{"compound": "Cs2Li2PuO4", "space_group": "C2/m", "method": "r2SCAN+U", "volume of the conventional unit cell [Å³]": 297.9, "number of atoms in the cell": 18}
{"compound": "trigonal zinc silicon nitride", "space_group": "P3m1", "method": "PET-OMat-S (machine-learned potential)", "unit cell volume (Z = 1) [Å³]": 43.12}
{"compound": "monoclinic GaN6Y5", "space_group": "P2/m", "method": "HSE06", "conventional cell volume (Z = 1) [Å³]": 165.4}
{"compound": "cubic SnW3", "space_group": "Pm-3n", "method": "PET-MAD-S 1.6 (machine-learned potential)", "volume of the unit cell [Å³]": 133.7, "number of formula units Z": 2, "volume per atom [Å³]": 16.72}
{"compound": "Li3Ca9Nd3Mg34Zn9", "space_group": "R3m", "method": "r2SCAN", "unit cell volume (hexagonal axes, 174 atoms) [Å³]": 4105, "volume per atom [Å³]": 23.59}
{"compound": "rhombohedral graphite (C)", "space_group": "R-3m", "method": "LDA", "cell volume (hexagonal axes, 6 atoms) [Å³]": 51.52}
{"compound": "monoclinic F6NiTa", "space_group": "C2/m", "method": "rev-vdW-DF2", "volume of the unit cell (16 atoms) [Å³]": 226.2}
{"compound": "tetragonal barium zirconate", "space_group": "I4/mcm", "method": "SevenNet-l3i5+D3(BJ) (machine-learned potential)", "unit cell volume (20 atoms) [Å³]": 302.6}